PbFCl-type NdSeF | r²SCAN | volume of the conventional unit cell (Z = 2) 116.9 Å³